DFT results

Zn2SeS (Pmn21) by PBEsol → cell volume V 165.7 Å³, number of atoms in the cell 8